First-principles data

CaLa2Ni (Cmcm) by r²SCAN -> cell volume per atom 30.2 Å^3/atom
ZnFeF5·2H2O (Imma) by r2SCAN+U and HSE06 -> highest LO frequency of the IR-active modes 3673 cm⁻¹
Mg5BeS3Te3 (Cm) by r2SCAN50 -> absorption edge at α = 10 μm⁻¹ 6.380 eV, optical reflectivity at a wavelength of 589 nm 11.43 %, RI at 589 nm 2.022, optical constant k at λ = 589 nm 0.000, RI at 193 nm 2.896, optical constant k at λ = 193 nm 0.165
Cu2MgO3 (Pmmn) by r2SCAN+U+rVV10 -> bulk modulus 120 GPa